First-principles data

Calculations on LiCuMo2N4 (lithium copper molybdenum nitride) in R3m, #160 with r²SCAN+rVV10 yield a cell volume V (hexagonal axes) of 235.7 Å³, a number of formula units Z of 3 and a volume per atom of 9.820 Å³.

Calculations on SnNBr in Pmmn, #59 with r²SCAN+rVV10 yield a cell volume of 126.6 Å³, a number of atoms in the cell of 6 and a volume per atom of 21.10 Å³.

With PET-MAD-S 1.6 (machine-learned potential), we obtain for Ge7Si5 in C2, #5 a volume of the unit cell (24 atoms) of 519.1 Å³.

With HSE06 hybrid DFT, we obtain for wurtzite CdS in P63mc a unit cell volume (4 atoms) of 102.0 Å³.

Calculations on platinous sulfide in P42/mmc, #131 with DFT (PBE) yield a volume of the unit cell (Z = 2) of 76.05 Å³ and a volume per atom of 19.01 Å³.

With r2SCAN meta-GGA, we obtain for MgZr3N4 (magnesium zirconium nitride) in Pm-3m, #221 a unit-cell volume (Z = 1) of 93.44 Å³.

With r²SCAN+rVV10, we obtain for AlSe in R3m a unit-cell volume (hexagonal axes) of 299.8 Å³ and a number of formula units Z of 6.

With DFT (PBE), we obtain for CsCl-type caesium bromide in Pm-3m, #221 a conventional cell volume (Z = 1) of 84.46 Å³ and a volume per atom of 42.23 Å³.